## amorphous SiO2/largely crystalline HfO2 with an oxide layer of 50% Ce and 50% Dy
r2SCAN results
remark: a learned potential made the glass
Vth change: -0.493 V
extra thickness: 2.774 angstrom
ΔE per cation vs. crystalline oxide: 0.264 eV

## Ge1 Hf1 O5 Pb1 (C2/c, no. 15)
r2SCAN results
me* at 6° from the ab-plane normal: 0.69 mₑ
me* at 6° from a: 1.1 mₑ
electron effective mass along the b axis: 5.1 mₑ

## Cl3 F1 Np1 (C2/m, no. 12)
r²SCAN+rVV10 shifted to the HSE06 gap results
energy at which direct absorption first reaches 1 per micrometre: 3.32 eV
calculated offset of the absorption onset above the band gap: 0.27 eV
energy at which direct absorption first reaches 10 per micrometre: 4.66 eV
absorption coefficient at 589 nm from direct transitions: 0.00 per μm
ideal PCE at 0.5 μm absorber thickness (direct transitions only): 2.3 %

## silver copper indium fluoride AgCu₂InF₈ (I4̄, no. 82)
r²SCAN+U results
distance to the convex hull: 86 meV atom⁻¹
ρ: 5.52 g/cm3

## B2 O6 Rb3 Sc1 (P3̄m1, no. 164)
r2SCAN results
distance to the convex hull: 12 meV atom⁻¹
cohesion energy: 5.58 eV/atom
ρ: 3.89 g/cm3

## yttrium scandium aluminum oxide Y₂ScAlO₆ (R3̄, no. 148), substitutional Ti on the Sc site, substituted fraction x = 1/4
PBEsol+U results
calculated HOMO-LUMO energy gap ΔEHL: 2.292 eV

## Ca-Y-Ir compound CaYIr₄ (F4̄3m, no. 216), biaxial ε∥ = +2%, (001) plane
PBEsol results
electronic DOS in a window of about ±0.2 eV centered on the Fermi energy: 0.904 states/eV per atom
E_strained − E_unstrained: 11.02 meV atom⁻¹
avg. in-plane stress (+ = tension): 4.984 GPa

## manganese silicide Mn₁₁Si₅ (Pm3̄m, no. 221)
r2SCAN results
reflectance dip wavelength: 560 nm
reflectance at the dip minimum: 43 %

## manganese iron silicide MnFe₄Si₃ (Amm2, no. 38), (001) face, slab: large
RPBE results
DFT-RPBE adsorption energy E_ads of O: -0.573 eV

## MgSnFeF6 (C2)
HSE06 results
magnetic moment: 0.44 Bohr magnetons per atom

## Ag2Ga2Se3S (C2)
HSE06 + spin-orbit coupling results
intrinsic σ/τ at 900 K: 0.00023 ×10¹⁸ per Ω m s

## SrNb2O4 (Pbcm), electrons
HSE06 + spin-orbit coupling results
Seebeck coefficient S at T = 300 K and doping concentration 1e+18 cm⁻³: -625 μV K⁻¹
Seebeck coefficient S at T = 300 K and doping concentration 1e+19 cm⁻³: -427 μV K⁻¹
Seebeck coefficient S at T = 300 K and doping concentration 1e+20 cm⁻³: -234 μV K⁻¹
Seebeck coefficient S at T = 300 K and doping concentration 1e+21 cm⁻³: -62 μV K⁻¹

## Fm-3m LiCl(100) on P42/mmc PtS(110), fit 3
r²SCAN+rVV10 with HSE06 band edges results
Ev(film) - Ev(substrate): -3.11 eV
Ec(film) - Ec(substrate): 3.22 eV

## Ta-Au compound Ta₂Au (Fmmm, no. 69)
r2SCAN results
ρ: 17.62 g/cm3
mean nearest-neighbour distance: 2.820 angstrom
cell length a: 3.660 angstrom
cell length b: 4.290 angstrom
cell length c: 13.41 angstrom
average distance from the Au site to its 12 nearest neighbors: 2.936 angstrom

## potassium lithium aluminum phosphide K₂LiAlP₂ (Ibam, no. 72), substitutional Mg on the Li site, at the allowed chemical potentials that minimize its formation energy
r²SCAN with HSE06 band edges results
remark: further charges may be stable
formation energy (EF = Eg/2): 0.11 eV

## Co-Ru-Be compound Co₂RuBe₃ (C2/m, no. 12), (101̄) face
r2SCAN results
work function φ: 4.38 eV